## scandium carbodiimide (Sc2(CN2)3) [P6/mmm]
r²SCAN results
unit cell volume: 165.3 Å³
number of atoms in the cell: 11
volume per atom: 15.03 Å³

## intermetallic ReMnRh6 [P4/mmm]
r²SCAN results
conventional cell volume: 110.8 Å³
number of atoms in the cell: 8

## ScTaS6 [Pm]
r²SCAN+D3(BJ) results
unit cell volume: 155.5 Å³
number of formula units Z: 1

## intermetallic GdPdBi [P4/nmm]
PBEsol results
volume of the conventional unit cell: 157.6 Å³
number of atoms in the cell: 6

## lithium magnesium bromide (Li2MgBr4) [Cmmm]
HSE06 results
unit cell volume (14 atoms): 333.4 Å³

## sodium tellurate(VI) (Na2TeO4) [I-42m]
r²SCAN results
cell volume (Z = 2): 265.1 Å³

## Hf2S [P-3m1]
PBEsol results
volume of the conventional unit cell: 56.18 Å³
number of atoms in the cell: 3
volume per atom: 18.73 Å³

## Sn4Ge4SeSTe6 [P-1]
HSE06 results
volume of the conventional unit cell: 446.6 Å³
number of formula units Z: 1

## ordered Mg0.5Zn0.5O [R-3m]
LDA results
unit-cell volume (hexagonal axes): 112.4 Å³
number of atoms in the cell: 12

## TlBSe3 [Cc]
PBE results
volume of the conventional unit cell: 526.6 Å³
number of formula units Z: 4

## cadmium vanadium oxide (CdVO3) [Pnma]
r²SCAN+U results
conventional cell volume (Z = 4): 268.8 Å³

## Cd2SPo [I-42d]
vdW-DF2 results
cell volume (Z = 4): 557.8 Å³
volume per atom: 34.86 Å³